r²SCAN, calibrated gives Ni2SnAs in P-6m2 (element: Sn) an IS (119Sn) of 1.86 mm/s.